Calculated properties

At the r2SCAN level, alpha-cristobalite SiO2 in P41212 shows a lowest zone-center optical phonon frequency (negative if imaginary) of 50.48 cm^-1.

According to PBEsol, LiCuSc2Se4 in I-42m (+1.8% shear strain between [100] and [001]) has a lowest zone-center optical phonon frequency (negative if imaginary) of 50.24 cm^-1, a ⟨ε$_{∞}$⟩ of 7.065 and an isotropically averaged refractive index n(λ → ∞) of 2.658.

According to r2SCAN, Ti$_{3}$Sn in #221 has a lowest zone-center optical phonon frequency (negative if imaginary) of 161.4 cm^-1.

At the PBEsol level, V$_{2}$SiMoC$_{4}$ in #156 shows a lowest zone-center optical phonon frequency (negative if imaginary) of 83.74 cm^-1.

According to r2SCAN, AgCd2GaSe4 in I-42m has a lowest zone-center optical phonon frequency (negative if imaginary) of 33.04 cm^-1, a directionally averaged lattice thermal conductivity κ$_{L}$ at 300 K of 2.062 W/m·K, a phonon thermal conductivity perpendicular to the c-axis at 300 K of 2.055 W/m·K, a lattice thermal conductivity κ$_{L}$ along c at 300 K of 2.076 W/m·K and a Tr(κ$_{L}$)/3 at 300 K with zero isotopic mass variance of 2.073 W/m·K.

At the PBEsol level, TaTiMo$_{10}$ in #2 shows a lowest zone-center optical phonon frequency (negative if imaginary) of 135.7 cm^-1.

According to PBEsol, VPd$_{2}$NiGe$_{2}$ in #11 has a lowest zone-center optical phonon frequency (negative if imaginary) of 92.94 cm^-1.

At the rev-vdW-DF2 level, Ti$_{2}$Al in #194 shows a lowest zone-center optical phonon frequency (negative if imaginary) of 122.4 cm^-1.

According to SevenNet-0 (machine-learned potential), PdSi$_{2}$ in #140 has a lowest zone-center optical phonon frequency (negative if imaginary) of -143.9 cm^-1.

According to SevenNet-l3i5+D3(BJ) (machine-learned potential), Sr2ZrSnO6 in P21/c has a lowest zone-center optical phonon frequency (negative if imaginary) of 93.64 cm^-1.

According to PBEsol, Cu2CdSnSSe3 in Cm (+1% uniaxial strain along [010]) has a lowest zone-center optical phonon frequency (negative if imaginary) of 48.32 cm^-1.

According to r2SCAN, Ba$_{2}$CuNiGe$_{6}$ in #38 (cell parameters taken from Ba$_{2}$CuAgGe$_{6}$) has a lowest zone-center optical phonon frequency (negative if imaginary) of 71.14 cm^-1.